Task: estimate the r²SCAN result for RhLaP (I4_1md).
Answer: unit-cell volume 247.7 Å³ and number of atoms in the cell 12

Task: estimate the r²SCAN result for Ba2IrAu (R3m).
Answer: unit-cell volume (hexagonal axes, 12 atoms) 465.7 Å³

Task: estimate the r²SCAN+D3(BJ) result for In4SeS3 (P-3m1).
Answer: unit-cell volume 435.6 Å³ and number of formula units Z 2

Q: What does r²SCAN+rVV10 give for Rb2Tl8S5 (C2/m)?
A: The unit-cell volume is 953.7 Å³ and the number of atoms in the cell is 30.

Task: estimate the r²SCAN+rVV10 result for La2GeTe (R3m).
Answer: unit-cell volume (hexagonal axes, Z = 3) 394.4 Å³

Q: What does BEEF-vdW give for zirconium digermanide (P2_1/m)?
A: The unit-cell volume (Z = 2) is 111.4 Å³ and the volume per atom is 18.57 Å³.

Task: estimate the GGA-PBEsol result for Ga3AlN2P2 (P1) (remark: doubtful: it relaxed to a cell whose proportions differ from the given one's by over 8%).
Answer: unit-cell volume (8 atoms) 121.5 Å³

Q: What does r²SCAN give for K2CdP2O7 (C2/c)?
A: The unit-cell volume (Z = 4) is 665.3 Å³.

Q: What does r²SCAN+rVV10 give for SnRe3As6 (R-3m)?
A: The unit-cell volume (hexagonal axes) is 1041 Å³ and the number of formula units Z is 6.

Task: estimate the PET-OMat-S (machine-learned potential) result for Ga4InPN3Sb (Cm).
Answer: unit-cell volume (20 atoms) 342.5 Å³

Task: estimate the PET-OMat-S (machine-learned potential) result for Hg5S2Te3 (R3m).
Answer: unit-cell volume (hexagonal axes) 986.7 Å³, number of formula units Z 3 and volume per atom 32.89 Å³

Q: What does r²SCAN give for MgCe2N2Se2 (C2/m)?
A: The unit-cell volume is 265.4 Å³ and the number of formula units Z is 2.

Task: estimate the r²SCAN result for CuLaCaSeS2 (Cmcm).
Answer: unit-cell volume (24 atoms) 574.6 Å³

Q: What does r²SCAN+D3 give for Mn4Nb2O9 (P-3c1) (remark: D3 may have made this false)?
A: The unit-cell volume (30 atoms) is 346.8 Å³ and the volume per atom is 11.56 Å³.

Task: estimate the r²SCAN result for rubidium auride oxide (Pnma).
Answer: unit-cell volume (Z = 4) 665.6 Å³

Q: What does GGA-PBE give for NbHf3O8 (P4/mmm)?
A: The unit-cell volume (Z = 1) is 130.7 Å³ and the volume per atom is 10.89 Å³.